DFT results

Within r2SCAN + SOC, NiPt3 (C2/m) is found to have a dimensionless magnetic hardness (κ) of 3.35, an upper limit of the energy product of 27 kJ/m³ and a magnetization due to electron spin of 0.37 T.

Within r2SCAN + SOC, Co2Ni5Ir (Immm) is found to have a dimensionless magnetic hardness (κ) of 2.17, an upper limit of the energy product of 217 kJ/m³ and a magnetization due to electron spin of 1.04 T.